Q: What does r2SCAN give for Au3Ag3Cu2 (space group Immm)?
A: The resistivity–mean free path product along the worst axis is 10.6 ×10⁻¹⁶ Ω m².

Q: What does r2SCAN give for InNb4C2N (space group P-6m2)?
A: The resistivity–mean free path product along the worst axis is 31.2 ×10⁻¹⁶ Ω m².

Task: estimate the r2SCAN result for InCu2Tb2 (space group P4/mbm).
Answer: resistivity–mean free path product along the worst axis 19.1 ×10⁻¹⁶ Ω m²

Q: What does r2SCAN give for SnAu6Mg5 (space group Cmmm)?
A: The resistivity–mean free path product along the worst axis is 16.7 ×10⁻¹⁶ Ω m².

Q: What does r2SCAN give for Sc8CS4 (space group R-3m)?
A: The resistivity–mean free path product along the worst axis is 55.8 ×10⁻¹⁶ Ω m².

Task: estimate the r2SCAN result for SnCuPd4Sc2 (space group R-3m).
Answer: resistivity–mean free path product along the worst axis 15.9 ×10⁻¹⁶ Ω m²

Q: What does r2SCAN give for AgPt2Sr4 (space group Cm)?
A: The resistivity–mean free path product along the worst axis is 74.9 ×10⁻¹⁶ Ω m².

Q: What does r2SCAN give for RuMn2Nb3 (space group P4/mmm)?
A: The resistivity–mean free path product along the worst axis is 19.0 ×10⁻¹⁶ Ω m².

Task: estimate the r²SCAN+rVV10 result for In4MnLiSe8 (space group R3m).
Answer: resistivity–mean free path product along the worst axis 122 ×10⁻¹⁶ Ω m² and degree of transport spin polarisation 100 %

Task: estimate the r2SCAN result for In3RhMg (space group Cmcm).
Answer: resistivity–mean free path product along the worst axis 16.6 ×10⁻¹⁶ Ω m²

Q: What does r2SCAN give for Au5Ba6Sb (space group Immm)?
A: The resistivity–mean free path product along the worst axis is 34.4 ×10⁻¹⁶ Ω m².

Task: estimate the r2SCAN result for In3Y5La (space group P63/mcm).
Answer: resistivity–mean free path product along the worst axis 46.1 ×10⁻¹⁶ Ω m² and degree of transport spin polarisation 6 %

Task: estimate the r2SCAN result for SnPt3Sb5 (space group P2/m).
Answer: resistivity–mean free path product along the worst axis 58.2 ×10⁻¹⁶ Ω m²

Q: What does r2SCAN give for Sn3PdY (space group Cmmm)?
A: The resistivity–mean free path product along the worst axis is 78.3 ×10⁻¹⁶ Ω m².

Q: What does r2SCAN give for Y4Si7 (space group Pmm2)?
A: The resistivity–mean free path product along the worst axis is 40.1 ×10⁻¹⁶ Ω m².

Task: estimate the r2SCAN result for YbB2O4 (space group Pbcn).
Answer: resistivity–mean free path product along the worst axis 555 ×10⁻¹⁶ Ω m²

Task: estimate the r2SCAN result for Zn3Ir2Sr4 (space group C2/m).
Answer: resistivity–mean free path product along the worst axis 39.5 ×10⁻¹⁶ Ω m²

Q: What does r²SCAN+rVV10 give for TaCoTe4 (space group Pmn21)?
A: The resistivity–mean free path product along the worst axis is 280 ×10⁻¹⁶ Ω m².

Task: estimate the r2SCAN result for yttrium dialuminide (YAl2) (space group P63/mmc).
Answer: resistivity–mean free path product along the worst axis 17.0 ×10⁻¹⁶ Ω m²

Q: What does r2SCAN give for AlGa6Y2 (space group P-3m1)?
A: The resistivity–mean free path product along the worst axis is 25.3 ×10⁻¹⁶ Ω m².

Q: What does r2SCAN give for Ni3Co5 (space group I-4m2)?
A: The resistivity–mean free path product along the worst axis is 9.85 ×10⁻¹⁶ Ω m² and the degree of transport spin polarisation is 70 %.

Q: What does r2SCAN give for Hf2CSb (space group R-3m)?
A: The resistivity–mean free path product along the worst axis is 32.2 ×10⁻¹⁶ Ω m².

Q: What does r2SCAN give for ZrSc4 (space group I4/m)?
A: The resistivity–mean free path product along the worst axis is 21.2 ×10⁻¹⁶ Ω m² and the degree of transport spin polarisation is 27 %.

Q: What does r2SCAN give for Pd3Bi (space group Pmma)?
A: The resistivity–mean free path product along the worst axis is 26.7 ×10⁻¹⁶ Ω m².

Q: What does r²SCAN+rVV10 give for HfLaSb (space group I4/mmm)?
A: The resistivity–mean free path product along the worst axis is 79.4 ×10⁻¹⁶ Ω m².

Q: What does r2SCAN give for Au3AgMg2 (space group C2/m)?
A: The resistivity–mean free path product along the worst axis is 15.5 ×10⁻¹⁶ Ω m².

Q: What does r2SCAN give for Pd2Nb3 (space group I4/mmm)?
A: The resistivity–mean free path product along the worst axis is 12.6 ×10⁻¹⁶ Ω m².

Q: What does r2SCAN give for CrFeP2 (space group Pmn21)?
A: The resistivity–mean free path product along the worst axis is 45.9 ×10⁻¹⁶ Ω m² and the degree of transport spin polarisation is 33 %.

Q: What does r2SCAN give for GaRh3La2 (space group R-3m)?
A: The resistivity–mean free path product along the worst axis is 21.0 ×10⁻¹⁶ Ω m².

Task: estimate the r2SCAN result for In2MgBa4 (space group R-3m).
Answer: resistivity–mean free path product along the worst axis 42.5 ×10⁻¹⁶ Ω m²

Q: What does r2SCAN give for Pt4Ir (space group R-3m)?
A: The resistivity–mean free path product along the worst axis is 6.78 ×10⁻¹⁶ Ω m².

Task: estimate the r2SCAN result for BiPt2Sc2 (space group P4/mbm).
Answer: resistivity–mean free path product along the worst axis 25.0 ×10⁻¹⁶ Ω m²